First-principles data

With r²SCAN+rVV10, we obtain for Fr$_4$CrTe$_4$ (space group I-42m) a conventional cell volume (Z = 2) of 889.7 Å³.

Calculations on SbBrCl$_4$ (space group P1) with r²SCAN+D4 yield a unit-cell volume of 197.1 Å³ and a number of formula units Z of 1.

Calculations on spinel germanium nitride with PBEsol yield a cell volume of 557.7 Å³, a number of atoms in the cell of 56 and a volume per atom of 9.959 Å³.

With PET-OMat-S (machine-learned potential), we obtain for RbCoF3 (space group Pm-3m) a unit cell volume (5 atoms) of 73.13 Å³.